Simulation summary

Zn6Au12Mg [R-3] by r2SCAN -> E_hull 23 meV per atom, cohesion energy 2.94 eV per atom, N(EF) 0.28 per eV per atom, unenhanced Sommerfeld coefficient γ 12.3 mJ/(mol K²), mass density 14.8 g/cc, energy of formation including the spin-orbit interaction -0.230 eV per atom
Ti2FePtN [Cmmm] by PBEsol+DMFT -> Sommerfeld constant 22.185 mJ/(mol K²)
YCo4P2 [P42/mnm] by r2SCAN -> E_hull 73 meV per atom, cohesion energy 4.95 eV per atom, N(EF) 0.52 per eV per atom, unenhanced Sommerfeld coefficient γ 8.54 mJ/(mol K²), mass density 7.12 g/cc
FeMg2TeO6 [P1] by r2SCAN+U -> isochoric heat capacity CV at T = 50 K 16 J/(mol K), isochoric heat capacity CV at T = 100 K 60 J/(mol K), isochoric heat capacity CV at T = 200 K 140 J/(mol K), isochoric heat capacity CV at T = 298 K 184 J/(mol K), isochoric heat capacity CV at T = 600 K 229 J/(mol K), isochoric heat capacity CV at T = 1000 K 242 J/(mol K)
ZnLa3O6 [Cmc21] by r2SCAN -> E_hull 89 meV per atom, cohesion energy 6.05 eV per atom, N(EF) 0.25 per eV per atom, unenhanced Sommerfeld coefficient γ 5.8 mJ/(mol K²), mass density 6.02 g/cc
CoV3Ti2 [R-3m] by r2SCAN -> E_hull 19 meV per atom, cohesion energy 4.81 eV per atom, N(EF) 0.49 per eV per atom, unenhanced Sommerfeld coefficient γ 6.96 mJ/(mol K²), mass density 6.07 g/cc
Al7Cu5Np [Imm2] by r2SCAN -> E_hull 0.0 meV per atom, cohesion energy 4.10 eV per atom, N(EF) 0.24 per eV per atom, unenhanced Sommerfeld coefficient γ 7.3 mJ/(mol K²), mass density 6.46 g/cc, energy of formation including the spin-orbit interaction -0.325 eV per atom
TiTa3C4, (11-20)-oriented film, about 8 Å thick ({110} on the underlying cubic axes) by PBEsol+DMFT -> Sommerfeld constant 6.592 mJ/(mol K²)
InHgNa [P-6m2] by r2SCAN -> E_hull 0.0 meV per atom, cohesion energy 1.57 eV per atom, N(EF) 0.28 per eV per atom, unenhanced Sommerfeld coefficient γ 2.01 mJ/(mol K²), mass density 7.54 g/cc, energy of formation including the spin-orbit interaction -0.287 eV per atom
V4SnC2Se [P-6m2] by PBEsol+DMFT -> Sommerfeld constant 18.288 mJ/(mol K²)
Sn2InPd2 [Pmmn] by r2SCAN -> E_hull 62 meV per atom, cohesion energy 3.83 eV per atom, N(EF) 0.31 per eV per atom, unenhanced Sommerfeld coefficient γ 3.60 mJ/(mol K²), mass density 9.10 g/cc, energy of formation including the spin-orbit interaction -0.397 eV per atom
Zr6MnCu [I4/mmm] by r2SCAN -> E_hull 89 meV per atom, cohesion energy 5.15 eV per atom, N(EF) 0.83 per eV per atom, unenhanced Sommerfeld coefficient γ 15.60 mJ/(mol K²), mass density 6.74 g/cc